Computed values

V2CoPt9 [P4/mmm, no. 123] by DFT-r2SCAN => unit cell volume (12 atoms) 176.2 Å³